Within r2SCAN+U, sodium ferrite (NaFeO2) (space group P6_3mc) is found to have a volume of the conventional unit cell of 170.7 Å³, a number of atoms in the cell of 16 and a volume per atom of 10.67 Å³.
Within PET-OMAD-S (machine-learned potential), In5NP4 (space group I-4) is found to have a volume of the conventional unit cell of 460.8 Å³ and a number of atoms in the cell of 20.
Within MACE-MPA-0 (machine-learned potential), Pt3FeNi4 (space group Pmm2) is found to have a volume of the conventional unit cell (Z = 1) of 104.5 Å³.
Within r2SCAN, InSn (space group Cmmm) is found to have a volume of the conventional unit cell of 107.7 Å³ and a number of formula units Z of 2.